Calculated properties

r2SCAN predicts that tetragonal Ti₃W₂Al (P4/mmm) has a cell volume V (Z = 1) of 96.48 Å³.

rVV10 predicts that InSeS (C2/m) has a unit cell volume of 293.7 Å³ and a number of atoms in the cell of 12.

r2SCAN gives rhombohedral Mg₂RhH₇ (R3̄m) a unit cell volume (hexagonal axes, Z = 3) of 300.6 Å³.

LDA predicts that rhombohedral LaRhNiZn (R3m) has a volume of the unit cell (hexagonal axes, Z = 3) of 215.3 Å³.

HSE06 predicts that LaHg3Si (Fmm2) has a unit cell volume of 470.5 Å³ and a number of formula units Z of 4.

r2SCAN+rVV10 predicts that trigonal Ge₂Sb₂Se₅ (P3̄m1) has a conventional cell volume of 223.9 Å³, a number of atoms in the cell of 9 and a volume per atom of 24.88 Å³.

r2SCAN+rVV10 gives trigonal RbAu₂P (P3̄m1) a cell volume of 236.2 Å³ and a number of formula units Z of 2.

PET-OMat-S (machine-learned potential) gives monoclinic Sr₂Zn₂In₂GaPb₃ (C2) a unit cell volume (20 atoms) of 571.5 Å³.

PBEsol predicts that orthorhombic CoMnP₂ (Pmn2₁) has a unit cell volume of 88.27 Å³ and a number of atoms in the cell of 8.

PBEsol gives zinc-blende InP (F4̄3m) a unit cell volume (8 atoms) of 203.4 Å³.

PET-OMAD-S+D3(BJ) (machine-learned potential) gives monoclinic Cs₄Sn₄Br₅Cl₇ (Pm) a cell volume V of 614.2 Å³ and a number of formula units Z of 1.

BEEF-vdW predicts that Co2AlGe (Fm-3m) has a unit cell volume of 190.3 Å³, a number of formula units Z of 4 and a volume per atom of 11.89 Å³.

r2SCAN gives orthorhombic Pt₅Cd (Cmmm) a unit-cell volume of 190.2 Å³, a number of atoms in the cell of 12 and a volume per atom of 15.85 Å³.

MACE-MPA-0 (machine-learned potential) gives MgCdHg4S2Se4 (P1) a unit cell volume (12 atoms) of 346.7 Å³.

rev-vdW-DF2 predicts that Ni2Cl3Br (C2/m) has a unit cell volume (24 atoms) of 493.1 Å³.

PBE predicts that monoclinic MnSO₄ (Pc) has a unit cell volume of 215.3 Å³ and a number of atoms in the cell of 12.

PBEsol gives tetragonal Ba₆Bi₃Se₂ (I4/mmm) a cell volume (22 atoms) of 982.5 Å³.

PET-OMat-S (machine-learned potential) gives HfZrO₄ (Pc) a unit cell volume (12 atoms) of 142.2 Å³.

r2SCAN predicts that LuY2N3 (Imm2) has a unit cell volume of 212.4 Å³, a number of atoms in the cell of 12 and a volume per atom of 17.70 Å³.

r2SCAN+rVV10 predicts that rhombohedral La₇RuCl₁₂ (R3̄) has a volume of the conventional unit cell (hexagonal axes) of 1891 Å³ and a number of formula units Z of 3.

LDA predicts that trigonal Al₂CS (P3m1) has a unit cell volume (4 atoms) of 60.25 Å³ and a volume per atom of 15.06 Å³.

r2SCAN gives monoclinic Au₇Al₃ (C2/m) a unit cell volume of 345.1 Å³ and a number of formula units Z of 2.

MS2 gives σ-Ta2Al (P42/mnm) a conventional cell volume of 499.5 Å³ and a number of atoms in the cell of 30.

PBE gives monoclinic Cs₄SrV₂O₈ (C2) a volume of the unit cell (30 atoms) of 662.1 Å³ and a volume per atom of 22.07 Å³.